Simulation summary

We ran r²SCAN+rVV10 on Ga₂Se (space group P2₁/c) and found that its conventional cell volume (Z = 24) is 1648 Å³ and its volume per atom is 22.89 Å³. When ScCo2Ga (space group Fm-3m) is calculated with DFT (r2SCAN), the conventional cell volume is 212.5 Å³, the number of atoms in the cell is 16 and the volume per atom is 13.28 Å³. We ran OFR2 on AlBiS2 (space group P2/c) and found that its conventional cell volume is 172.9 Å³ and its number of formula units Z is 2. We ran SevenNet-l3i5 (machine-learned potential) on FeMnO₆Ti₂ (space group R3) and found that its conventional cell volume (hexagonal axes) is 330.4 Å³ and its number of formula units Z is 3. We ran DFT (PBEsol) on CO₂ (space group Cc) and found that its conventional cell volume (24 atoms) is 190.0 Å³. We ran DFT (PBE) on SSn₃Te₂ (space group P-3m1) and found that its conventional cell volume (Z = 1) is 180.1 Å³. We ran HSE06+D3 on Cs₃I₉Sb₂ (space group P-3m1) and found that its conventional cell volume is 608.2 Å³ and its number of atoms in the cell is 14. When LuNaSSe (space group I4₁md) is calculated with MACE-MPA-0 (machine-learned potential), the conventional cell volume is 367.2 Å³ and the number of atoms in the cell is 16. We ran DFT (r2SCAN) on CaMn2N3 (space group Cmcm) and found that its conventional cell volume is 307.5 Å³ and its number of formula units Z is 4. When L12 ScPt3 (space group Pm-3m) is calculated with DFT (r2SCAN), the conventional cell volume (Z = 1) is 63.20 Å³. We ran DFT (PBEsol) on FeIn₅Ru₄ (space group P4/mmm) and found that its conventional cell volume is 160.7 Å³ and its number of formula units Z is 1. When CoGa₂Se₄ (space group I-42m) is calculated with hybrid DFT (HSE06), the conventional cell volume is 339.3 Å³, the number of formula units Z is 2 and the volume per atom is 24.24 Å³.